Q: What does r2SCAN meta-GGA give for FeCr3P4 (P21, no. 4)?
A: The net magnetisation is 2.15 μB per formula unit.

Task: estimate the rVV10 result for Re3WSe5Te3 (P3m1, no. 156) (remark: another spin order may be lower).
Answer: net magnetisation 1.38 μB per formula unit

Task: estimate the r2SCAN+U result for VBi12O20 (I23, no. 197).
Answer: net magnetisation 0.00 μB per formula unit

Q: What does r2SCAN meta-GGA give for RuBe2Si (F-43m)?
A: The net magnetisation is 0.00 μB per formula unit.

Task: estimate the r2SCAN meta-GGA result for ZrScH6 (Pm-3, no. 200).
Answer: net magnetisation 0.00 μB per formula unit

Q: What does r2SCAN+rVV10 give for TaCa2Na3O6 (Fddd, no. 70)?
A: The net magnetisation is 0.00 μB per formula unit.

Q: What does r2SCAN+rVV10 give for Al2Co5Te3 (P63/mmc, no. 194) (remark: the magnetic order is undecided)?
A: The net magnetisation is 6.08 μB per formula unit.

Q: What does GGA-PBEsol give for PdPt2Fe (Pmmm, no. 47) (remark: another spin order may be lower)?
A: The net magnetisation is 3.74 μB per formula unit.

Task: estimate the GGA-PBEsol result for NiCo2RuGe2 (P3m1, no. 156) (remark: another spin order may be lower).
Answer: net magnetisation 0.89 μB per formula unit

Q: What does r2SCAN meta-GGA give for Nb2NaCN2 (P63/mmc, no. 194)?
A: The net magnetisation is 0.00 μB per formula unit.

Q: What does DFT-LDA give for NiCo2Al (P4/mmm, no. 123) (remark: other calculations of this phase find no net moment)?
A: The net magnetisation is 2.69 μB per formula unit.

Task: estimate the r2SCAN meta-GGA result for BeNi2W2Si (Cmcm, no. 63).
Answer: net magnetisation 0.00 μB per formula unit

Q: What does r2SCAN+rVV10 give for Ge2SbTe4 (C2/m, no. 12)?
A: The net magnetisation is 0.00 μB per formula unit.

Q: What does r2SCAN+D4 give for CuBr (Pa-3, no. 205)?
A: The net magnetisation is 0.00 μB per formula unit.

Q: What does r2SCAN meta-GGA give for Sr2IrO3 (Immm)?
A: The net magnetisation is 0.00 μB per formula unit.

Q: What does r2SCAN meta-GGA give for NiCoRu6 (Pm-3, no. 200) (remark: doubtful; another spin order may be lower)?
A: The net magnetisation is 1.28 μB per formula unit.

Task: estimate the HSE06 hybrid DFT result for Hg2MgSe2S (Cmc21, no. 36).
Answer: net magnetisation 0.00 μB per formula unit

Task: estimate the r2SCAN meta-GGA result for RhPb (P6/mmm).
Answer: net magnetisation 0.00 μB per formula unit

Task: estimate the HSE06 hybrid DFT result for cubic CaTlF3.
Answer: net magnetisation 0.00 μB per formula unit

Q: What does r2SCAN meta-GGA give for Cr2MnCuO6 (P1, no. 1)?
A: The net magnetisation is 8.0 μB per formula unit.

Task: estimate the LAK result for CuAg3Co3Ni (P-4m2, no. 115) (remark: another spin order may be lower).
Answer: net magnetisation 6.17 μB per formula unit

Task: estimate the r2SCAN+rVV10 result for SnIrAs (Pmn21, no. 31).
Answer: net magnetisation 0.00 μB per formula unit

Task: estimate the r2SCAN meta-GGA result for V2SiO4 (Pnma, no. 62) (remark: the magnetic order is undecided).
Answer: net magnetisation 0.00 μB per formula unit

Task: estimate the r2SCAN meta-GGA result for Ca2BiMnO6 (Cmc21).
Answer: net magnetisation 2.0 μB per formula unit

Q: What does r2SCAN meta-GGA give for Ni5Co7Lu6 (R-3m, no. 166) (remark: the magnetic order is undecided)?
A: The net magnetisation is 9.21 μB per formula unit.

Q: What does GGA-PBEsol give for CoCeSi2 (Cmcm, no. 63)?
A: The net magnetisation is 0.46 μB per formula unit.

Task: estimate the r2SCAN meta-GGA result for Al3PtHf2 (R-3m, no. 166).
Answer: net magnetisation 0.00 μB per formula unit

Q: What does r2SCAN meta-GGA give for MnAcN2 (Pmmn, no. 59)?
A: The net magnetisation is 0.00 μB per formula unit.

Q: What does r2SCAN meta-GGA give for V2CuK2O7 (P-421m, no. 113) (remark: other calculations of this phase find no net moment)?
A: The net magnetisation is 1.00 μB per formula unit.

Q: What does r2SCAN meta-GGA give for AgFeO4 (I-4, no. 82) (remark: another spin order may be lower)?
A: The net magnetisation is 1.09 μB per formula unit.

Q: What does r2SCAN meta-GGA give for 6H-Ru2YBa3O9?
A: The net magnetisation is 0.00 μB per formula unit.

Task: estimate the r2SCAN meta-GGA result for TcLiO4 (F-43m, no. 216).
Answer: net magnetisation 0.00 μB per formula unit